Simulation summary

At the r²SCAN+U level, thallium copper fluoride (Tl$_{3}$Cu$_{2}$F$_{7}$) (#139) shows a nearest-neighbour Cu–F distance of 1.87 Å and a nearest-neighbour Tl–F distance of 2.83 Å.
According to r2SCAN, MgPdPt (P63/mmc) has a nearest-neighbour Mg–Pd distance of 2.56 Å and a nearest-neighbour spacing d(Pt–Pt) of 2.70 Å.
At the r²SCAN+U+rVV10 level, Na3Li3MnBr8 (R-3m) shows a nearest-neighbour Mn–Br distance of 2.71 Å, a nearest-neighbour Li–Br distance of 2.75 Å and a nearest-neighbour Na–Br distance of 2.90 Å.
At the r2SCAN level, beta-lanthanum pentaborate shows a nearest-neighbour B–O distance of 1.36 Å and a nearest-neighbour La–O distance of 2.43 Å.
At the r2SCAN level, palladium zinc silicide (Pd$_{4}$Zn$_{3}$Si) (#139) shows a nearest-neighbour Pd–Si distance of 2.58 Å and a nearest-neighbour Pd–Zn distance of 2.58 Å.
At the r2SCAN level, barium nickel arsenide (BaNi$_{9}$As$_{5}$) (#194) shows a nearest-neighbour Ni–As distance of 2.24 Å and a nearest-neighbour Ba–As distance of 3.44 Å.
At the r2SCAN level, Ti4GaCN2 (P63/mmc) shows a nearest-neighbour Ti–N distance of 2.07 Å, a nearest-neighbour Ti–C distance of 2.13 Å and a nearest-neighbour Ti–Ga distance of 2.77 Å.
At the r²SCAN+rVV10 level, ZrInBi intermetallic (#129) shows a nearest-neighbour Zr–Bi distance of 3.02 Å and a nearest-neighbour spacing d(In–In) of 3.21 Å.
At the r2SCAN level, Pr$_{2}$Pd$_{2}$In intermetallic (#127) shows a nearest-neighbour spacing d(Pd–Pd) of 2.81 Å, a nearest-neighbour Pr–Pd distance of 2.94 Å and a nearest-neighbour Pd–In distance of 3.10 Å.
At the r2SCAN level, BaRhP (P213) shows a nearest-neighbour Rh–P distance of 2.33 Å and a nearest-neighbour Ba–Rh distance of 3.05 Å.
According to r2SCAN, Ba2Pt4In3Sn (P-4m2) has a nearest-neighbour Pt–In distance of 2.71 Å, a nearest-neighbour Pt–Sn distance of 2.73 Å and a nearest-neighbour Ba–Pt distance of 3.47 Å.
According to r2SCAN, Fe$_{3}$Pt$_{13}$ intermetallic (#38) has a nearest-neighbour Fe–Pt distance of 2.67 Å and a nearest-neighbour spacing d(Pt–Pt) of 2.68 Å.
At the r²SCAN+U level, strontium calcium manganese oxide (SrCa$_{3}$Mn$_{2}$O$_{8}$) (#99) shows a nearest-neighbour Mn–O distance of 1.86 Å, a nearest-neighbour Ca–O distance of 2.26 Å and a nearest-neighbour Sr–O distance of 2.40 Å.
According to r2SCAN, Y3Mg3RhCuAl (P-6) has a nearest-neighbour Mg–Cu distance of 2.68 Å, a nearest-neighbour Y–Rh distance of 2.87 Å and a nearest-neighbour Mg–Al distance of 2.95 Å.
According to r2SCAN, Sc$_{5}$Zn intermetallic (#12) has a nearest-neighbour Sc–Zn distance of 2.81 Å and a nearest-neighbour spacing d(Sc–Sc) of 3.06 Å.
According to r2SCAN, Ti6NiS2 (P-62m) has a nearest-neighbour Ti–Ni distance of 2.39 Å and a nearest-neighbour Ti–S distance of 2.53 Å.
According to r2SCAN, Mn2FePt (I-4m2) has a nearest-neighbour Mn–Fe distance of 2.65 Å and a nearest-neighbour Mn–Pt distance of 2.65 Å.
At the r2SCAN level, La$_{2}$Pt$_{3}$Zn$_{4}$In intermetallic (#115) shows a nearest-neighbour Pt–Zn distance of 2.54 Å, a nearest-neighbour Zn–In distance of 2.65 Å and a nearest-neighbour La–Pt distance of 3.19 Å.
At the r2SCAN level, Sc$_{2}$Ag$_{8}$Zn intermetallic (#12) shows a nearest-neighbour Ag–Zn distance of 2.66 Å, a nearest-neighbour spacing d(Ag–Ag) of 2.79 Å and a nearest-neighbour Sc–Ag distance of 2.83 Å.
According to r2SCAN, AuZnAl intermetallic (#216) has a nearest-neighbour Au–Al distance of 2.60 Å and a nearest-neighbour Au–Zn distance of 2.60 Å.
At the r2SCAN level, KLi$_{2}$Sb$_{3}$S$_{6}$ (#12) shows a nearest-neighbour Li–S distance of 2.44 Å, a nearest-neighbour Sb–S distance of 2.44 Å and a nearest-neighbour K–S distance of 3.12 Å.
According to r²SCAN+rVV10, magnesium gallium telluride (MgGa$_{2}$Te$_{4}$) (#121) has a nearest-neighbour Ga–Te distance of 2.65 Å and a nearest-neighbour Mg–Te distance of 2.77 Å.
At the r²SCAN+rVV10 level, C$_{18}$H$_{15}$ClN$_{2}$O$_{2}$ (#2) shows a nearest-neighbour H–N distance of 1.02 Å, a nearest-neighbour C–H distance of 1.08 Å, a nearest-neighbour C–O distance of 1.22 Å, a nearest-neighbour C–N distance of 1.34 Å, a nearest-neighbour spacing d(C–C) of 1.38 Å and a nearest-neighbour C–Cl distance of 1.73 Å.
At the r2SCAN level, CrRuP (Pnma) shows a nearest-neighbour Ru–P distance of 2.29 Å and a nearest-neighbour Cr–P distance of 2.54 Å.